{"compound": "intermetallic Sc4Pd2InGa", "space_group": "No. 166", "method": "r2SCAN", "absolute value of eQV_zz/h at the indium nucleus [MHz]": 50.2, "position of the highest-frequency peak in the indium NQR spectrum [MHz]": 8.37, "EFG Vzz (Ga) [×10²¹ V/m²]": 1.44, "asymmetry parameter η of the Ga EFG tensor": 0.00, "absolute value of eQV_zz/h at the gallium nucleus [MHz]": 5.96, "position of the highest-frequency peak in the gallium NQR spectrum [MHz]": 2.98}
{"compound": "rubidium zinc oxide Rb6Zn2O5", "space_group": "No. 12", "method": "r2SCAN", "energy above the ground-state hull [meV per atom]": 8, "atomization energy per atom [eV per atom]": 3.03, "theoretical density [g/cm3]": 4.15}
{"compound": "yttrium osmium iodide Y6OsI10", "space_group": "No. 2", "method": "r2SCAN+rVV10", "c-axis hole effective mass [m0]": 0.81, "hole effective mass at 24° from [110] [m0]": 7.2, "hole effective mass at 9° from [1−10] [m0]": 17}
{"compound": "CdInNO", "space_group": "Pmc21", "system": "on the lattice of ZnInNO", "method": "PBEsol+U+D4", "lowest zone-center optical phonon frequency (negative if imaginary) [1/cm]": 18.71}
{"compound": "Cu2AgAsSe4", "space_group": "No. 31", "method": "MACE-MPA-0 (machine-learned potential)", "remark": "without LO-TO splitting", "highest Γ-point phonon frequency [1/cm]": 220}
{"compound": "SrN6 (113) with a Pb (100) overlayer, coincidence cell 2", "method": "r2SCAN+rVV10", "remark": "this method failed a lab check: work of separation", "interfacial work of separation [J m⁻²]": 0.297}
{"compound": "PtP2 (110) with a Bi2SiO5 (100) overlayer", "method": "r2SCAN+rVV10", "interfacial work of separation [J m⁻²]": 1.91, "minimum interfacial distance [Å]": 1.54}
{"compound": "lutetium iron germanide LuFe4Ge2", "space_group": "No. 58", "method": "r2SCAN", "mean atomic volume [Å³ per atom]": 15}
{"compound": "barium strontium titanium oxide BaSr2Ti3O9", "space_group": "No. 164", "system": "+0.8% biaxial strain parallel to (0001)", "method": "PBEsol", "calculated band gap Eg [eV]": 1.7}
{"compound": "strontium rhodium germanide SrRhGe3", "space_group": "No. 107", "system": "inner-shell 3d5/2 electrons of Sr atoms", "method": "HSE06", "binding energy with respect to EF [eV]": 131.66}
{"compound": "strontium tin telluride SrSn4Te6", "space_group": "No. 1", "method": "r2SCAN+rVV10", "centre of gravity of the occupied Te 5p states with respect to the top of the valence band [eV]": -2.54}
{"compound": "intermetallic Ni2Pt5Cu2", "space_group": "No. 12", "method": "r2SCAN", "Ni 3d orbital occupancy per atom": 8.7, "occupied Ni 3d band center relative to the Fermi level [eV]": -2.06, "Pt 5d orbital occupancy per atom": 9.0, "occupied Pt 5d band center relative to the Fermi level [eV]": -3.50, "Cu 3d orbital occupancy per atom": 9.7, "occupied Cu 3d band center relative to the Fermi level [eV]": -2.52}
{"compound": "FeCoAl2", "space_group": "P4/mmm", "system": "j: 0.7, double counting: fixed, bands: r2scan, kelvin: 600", "method": "r2SCAN+DMFT at 600 K with J = 0.7 eV and a fixed double counting", "magnetic-ion contribution to the states at the poorer edge of the DMFT gap (0 if there is no gap or a wide band sets it) [%]": 0.00}
{"compound": "PtSn2Bi2Se2", "space_group": "C2/m", "method": "r2SCAN+rVV10", "Fermi-level density of states [per eV per atom]": 0.42}
{"compound": "hafnium tin carbide Hf4SnC3", "space_group": "No. 194", "method": "r2SCAN", "theoretical density [g/cm3]": 12.15, "mean nearest-neighbour distance [Å]": 2.360, "cell parameter a [Å]": 3.314, "unit-cell edge length c [Å]": 24.96, "average distance from the Sn site to its 12 nearest neighbors [Å]": 3.189}
{"compound": "NbV2Al3", "space_group": "C2/m", "method": "rev-vdW-DF2", "calculated band gap Eg [eV]": 0.0}